With r2SCAN, we obtain for caesium tellurite (P3̄m1) a density of 4.55 g/cm³, an energy above competing phases of -118 meV/atom and a cohesive energy of 3.64 eV/atom.